{"compound": "cubic W4ZrSc", "space_group": "F-43m, No. 216", "method": "r2SCAN meta-GGA", "σ_abs/V for a small spherical nanoparticle in water at λ = 400–700 nm [μm²/μm³]": 10, "σ_abs/V for a small spherical nanoparticle in water at λ = 700–1350 nm [μm²/μm³]": 4.1}
{"compound": "PdPtAgBi", "space_group": "F-43m", "method": "r2SCAN meta-GGA", "σ_abs/V for a small spherical nanoparticle in water at λ = 400–700 nm [μm²/μm³]": 12, "σ_abs/V for a small spherical nanoparticle in water at λ = 700–1350 nm [μm²/μm³]": 8.1}
{"compound": "tetragonal FeCo2Ge", "space_group": "P4/mmm, No. 123", "method": "r2SCAN meta-GGA", "σ_abs/V for a small spherical nanoparticle in water at λ = 400–700 nm [μm²/μm³]": 13, "σ_abs/V for a small spherical nanoparticle in water at λ = 700–1350 nm [μm²/μm³]": 6.3}
{"compound": "orthorhombic Rh5CrTi6", "space_group": "Cmmm, No. 65", "method": "r2SCAN meta-GGA", "σ_abs/V for a small spherical nanoparticle in water at λ = 400–700 nm [μm²/μm³]": 12, "σ_abs/V for a small spherical nanoparticle in water at λ = 700–1350 nm [μm²/μm³]": 4.3}
{"compound": "orthorhombic GaTb", "space_group": "Cmcm, No. 63", "method": "r2SCAN meta-GGA", "σ_abs/V for a small spherical nanoparticle in water at λ = 400–700 nm [μm²/μm³]": 18, "σ_abs/V for a small spherical nanoparticle in water at λ = 700–1350 nm [μm²/μm³]": 7.0}
{"compound": "orthorhombic InPt2Sr", "space_group": "Pmma, No. 51", "method": "r2SCAN meta-GGA", "σ_abs/V for a small spherical nanoparticle in water at λ = 400–700 nm [μm²/μm³]": 23, "σ_abs/V for a small spherical nanoparticle in water at λ = 700–1350 nm [μm²/μm³]": 5.6}
{"compound": "tetragonal Pd9ScCa2", "space_group": "P4/mmm, No. 123", "method": "r2SCAN meta-GGA", "σ_abs/V for a small spherical nanoparticle in water at λ = 400–700 nm [μm²/μm³]": 15, "σ_abs/V for a small spherical nanoparticle in water at λ = 700–1350 nm [μm²/μm³]": 6.2}
{"compound": "tetragonal AgRu2Y3", "space_group": "P4/mmm, No. 123", "method": "r2SCAN meta-GGA", "σ_abs/V for a small spherical nanoparticle in water at λ = 400–700 nm [μm²/μm³]": 21, "σ_abs/V for a small spherical nanoparticle in water at λ = 700–1350 nm [μm²/μm³]": 6.2}
{"compound": "monoclinic Ga4Ni7La3", "space_group": "C2/m, No. 12", "method": "r2SCAN meta-GGA", "σ_abs/V for a small spherical nanoparticle in water at λ = 400–700 nm [μm²/μm³]": 16, "σ_abs/V for a small spherical nanoparticle in water at λ = 700–1350 nm [μm²/μm³]": 4.8}
{"compound": "tetragonal NiThSi", "space_group": "I41md, No. 109", "method": "r2SCAN meta-GGA", "σ_abs/V for a small spherical nanoparticle in water at λ = 400–700 nm [μm²/μm³]": 14, "σ_abs/V for a small spherical nanoparticle in water at λ = 700–1350 nm [μm²/μm³]": 6.2}
{"compound": "trigonal TaTiC", "space_group": "P3m1, No. 156", "method": "r2SCAN meta-GGA", "σ_abs/V for a small spherical nanoparticle in water at λ = 400–700 nm [μm²/μm³]": 12, "σ_abs/V for a small spherical nanoparticle in water at λ = 700–1350 nm [μm²/μm³]": 5.3}
{"compound": "orthorhombic InPd2Ba", "space_group": "Pmmn, No. 59", "method": "r2SCAN meta-GGA", "σ_abs/V for a small spherical nanoparticle in water at λ = 400–700 nm [μm²/μm³]": 29, "σ_abs/V for a small spherical nanoparticle in water at λ = 700–1350 nm [μm²/μm³]": 4.7}
{"compound": "orthorhombic Ga4Rh5Ba2", "space_group": "Fmmm, No. 69", "method": "r2SCAN meta-GGA", "σ_abs/V for a small spherical nanoparticle in water at λ = 400–700 nm [μm²/μm³]": 22, "σ_abs/V for a small spherical nanoparticle in water at λ = 700–1350 nm [μm²/μm³]": 5.1}
{"compound": "tetragonal Nb4KO5F", "space_group": "P4/mmm, No. 123", "method": "r2SCAN meta-GGA", "σ_abs/V for a small spherical nanoparticle in water at λ = 400–700 nm [μm²/μm³]": 15, "σ_abs/V for a small spherical nanoparticle in water at λ = 700–1350 nm [μm²/μm³]": 3.5}
{"compound": "tetragonal Zn2Au7Ag", "space_group": "I4/mmm, No. 139", "method": "r2SCAN meta-GGA", "σ_abs/V for a small spherical nanoparticle in water at λ = 400–700 nm [μm²/μm³]": 27, "σ_abs/V for a small spherical nanoparticle in water at λ = 700–1350 nm [μm²/μm³]": 1.8}
{"compound": "CuAgAuZn", "space_group": "I-4m2", "method": "r2SCAN meta-GGA", "σ_abs/V for a small spherical nanoparticle in water at λ = 400–700 nm [μm²/μm³]": 34, "σ_abs/V for a small spherical nanoparticle in water at λ = 700–1350 nm [μm²/μm³]": 0.57}